DFT results

Crystal & Space group & Functional & Remark & Result \\
\hline
CuGePS & R3m, no. 160 & DFT-LDA & - & unit-cell volume (hexagonal axes) 217.9 Å³; number of atoms in the cell 12; volume per atom 18.16 Å³ \\
cadmium magnesium sulfide Cd₂MgS₃ & P3m1, no. 156 & PET-MAD-S 1.6 (machine-learned potential) & - & unit-cell volume 146.7 Å³; number of formula units Z 1 \\
palladium thallium arsenide PdTl₂As & R3m, no. 160 & r2SCAN meta-GGA & - & unit-cell volume (hexagonal axes) 319.0 Å³; number of atoms in the cell 12 \\
molybdenum oxide Mo₂O₃ & R-3c, no. 167 & r²SCAN+U & - & unit-cell volume (hexagonal axes) 361.2 Å³; number of formula units Z 6 \\
zinc-blende CdS & F-43m & PBEsol+D3(BJ) & - & unit-cell volume (8 atoms) 195.0 Å³ \\
vanadium hydride V₂H & P4₂, no. 77 & r2SCAN meta-GGA & - & unit-cell volume 116.4 Å³; number of atoms in the cell 12; volume per atom 9.700 Å³ \\
lithium lutetium arsenide Li₃LuAs₂ & C2/m, no. 12 & PET-MAD-S 1.6+D3(BJ) (machine-learned potential) & - & unit-cell volume (12 atoms) 194.7 Å³ \\
Al₅N₂P₃ & Imm2, no. 44 & DFT (PBEsol) & - & unit-cell volume (Z = 2) 314.0 Å³ \\
NaCl-type SrSe & - & DFT (PBE) & - & unit-cell volume 250.3 Å³; number of formula units Z 4; volume per atom 31.29 Å³ \\
Cd₃Be₂SSe₄ & R3m, no. 160 & MACE-MPA-0 (machine-learned potential) & - & unit-cell volume (hexagonal axes, Z = 3) 715.2 Å³; volume per atom 23.84 Å³ \\
Ca₂N₂Br & C2/c, no. 15 & PET-MAD-S 1.6 (machine-learned potential) & - & unit-cell volume (Z = 4) 363.6 Å³ \\
Pb₂SSe & P4mm, no. 99 & rev-vdW-DF2 & - & unit-cell volume (4 atoms) 112.0 Å³ \\
Ta3HfO8 & I4/mmm & SevenNet-l3i5 (machine-learned potential) & doubtful: the cell's symmetry or starting geometry may have kept it from a lower structure & unit-cell volume (24 atoms) 255.2 Å³; volume per atom 10.63 Å³ \\
V6Ga2Al & P-1 & r2SCAN meta-GGA & - & unit-cell volume 123.1 Å³; number of formula units Z 1 \\
Mg2Cd2SeS3 & P1 & PET-MAD-S 1.6 (machine-learned potential) & - & unit-cell volume 193.0 Å³; number of atoms in the cell 8 \\
chalcopyrite AgInS₂ & I-42d, no. 122 & B3LYP & - & unit-cell volume (Z = 4) 418.1 Å³; volume per atom 26.13 Å³ \\
cobalt nickel platinum nitride Co₂NiPtN & P4/mmm, no. 123 & DFT (PBE) & - & unit-cell volume 55.10 Å³; number of atoms in the cell 5; volume per atom 11.02 Å³ \\
L10 CoNi & - & DFT (PBEsol) & - & unit-cell volume (Z = 1) 20.73 Å³ \\
intermetallic RuCuCo & Imm2, no. 44 & DFT (PBE) & - & unit-cell volume (Z = 2) 73.29 Å³ \\
intermetallic Ni₂Cu₅ & R-3m, no. 166 & PET-OMat-S (machine-learned potential) & - & unit-cell volume (hexagonal axes) 240.5 Å³; number of formula units Z 3 \\
La2C2P4ClF & Pm & r2SCAN meta-GGA & - & unit-cell volume (Z = 1) 220.9 Å³ \\
lithium cadmium iodide Li₂CdI₄ & Cmmm, no. 65 & optB88-vdW & - & unit-cell volume 436.9 Å³; number of formula units Z 2 \\
Ba2NiZnN & P4/mmm & r2SCAN meta-GGA & - & unit-cell volume (Z = 2) 240.8 Å³ \\
CuPbGeAs₃ & P1, no. 1 & HSE06 hybrid DFT & - & unit-cell volume 295.0 Å³; number of atoms in the cell 12 \\